DFT results

PBEsol+U predicts that NaNdO2 (I4_1/amd) (remark: not the ground state; doubtful: the cell isn't fully relaxed) has a total magnetic moment of 3.0 μB per formula unit.

r²SCAN+rVV10 predicts that CrAsSe3 (Pnma) has a total spin moment of 3.0 μB/formula unit.

r2SCAN gives KAlTiO4 (P31c) a magnetic moment of 0.00 μB/formula unit.

r2SCAN gives triclinic cupric tungstate a total spin moment per formula unit of 0.00 μB.

PBEsol gives silver bismuth ditelluride (AgBiTe2) (Pnma) a net moment of 0.00 μB/formula unit.

r²SCAN+rVV10 predicts that K6BeO4 (P6_3mc) has a magnetic moment of 0.00 μB per formula unit.

r2SCAN predicts that U3Ru2Si4 (P-62m) has a total magnetic moment of 0.00 μB per formula unit.

HSE06 gives Cu2HgGeTe3S (Cm) a net magnetic moment of 0.00 μB/formula unit.

HSE06 predicts that wurtzite-stannite Ag2HgGeS4 has a total magnetic moment of 0.00 μB per formula unit.

PBE gives FeNi3 (Pmmm) a total spin moment of 4.54 μB per formula unit.

r²SCAN+U predicts that FeNbBr6 (P-1) (remark: the magnetic order is undecided) has a magnetic moment per formula unit of 3.00 μB.

r2SCAN predicts that Sr2TiRuO6 (C2/m) has a net moment per formula unit of 2.0 μB.

PBE0 predicts that Li4CuGa2SbS8 (P-42m) has a total spin moment of 0.00 μB/formula unit.

r2SCAN predicts that Ti13Pt19N6 (Pm-3m) has a total spin moment per formula unit of 0.00 μB.

r2SCAN gives BaCoIn3 (Pm-3m) a total magnetic moment per formula unit of 0.00 μB.

r2SCAN gives Au2RuO6 (P4_2/mnm) a total magnetic moment of 0.00 μB per formula unit.

r2SCAN predicts that LiGe3SbTe5 (R3m) has a magnetic moment per formula unit of 0.00 μB.

PBEsol gives CoCu5Ni2 (I4/mmm) (remark: another spin order may be lower) a net magnetic moment of 1.54 μB per formula unit.

rev-vdW-DF2 predicts that MgCd2Te3 (Cc) has a magnetic moment per formula unit of 0.00 μB.

r²SCAN+rVV10 gives Lu3Ag3Sn2Se8 (R-3m) a total magnetic moment of 0.00 μB/formula unit.

MS0 predicts that Ag2Sb2MnSe6 (C2/m) (remark: another spin order may be lower) has a net magnetic moment of 4.14 μB per formula unit.

PBEsol gives BaFeO3 (Pm-3m) a magnetic moment per formula unit of 3.57 μB.

r²SCAN+rVV10 gives K2NpGeSe4 (P2/m) a net magnetic moment of 0.00 μB/formula unit.

r²SCAN+U gives TlCuF3 (I4/mcm) a total spin moment per formula unit of 0.00 μB.

r²SCAN+rVV10 gives GeS2 (Fd-3m) a net moment of 0.00 μB/formula unit.

HSE06 predicts that Tl2Mg(CO3)2 (R-3m) has a total spin moment per formula unit of 0.00 μB.

optB88-vdW gives CoPt2Cu4 (P1) (remark: another spin order may be lower) a net moment of 1.96 μB/formula unit.

r²SCAN+rVV10 gives NbCo2Ni (P4/mmm) a total magnetic moment per formula unit of 0.87 μB.

PBE predicts that Li4Sr3Sb4 (Immm) has a total spin moment of 0.00 μB/formula unit.

r2SCAN predicts that TaNb2C3 (I4/mmm) has a net magnetic moment of 0.00 μB/formula unit.

r2SCAN predicts that BaPd3Ga2 (P6/mmm) has a total magnetic moment of 0.00 μB/formula unit.

r²SCAN+U+rVV10 gives Cs2PbMnBr6 (P-3m1) a magnetic moment per formula unit of 0.00 μB.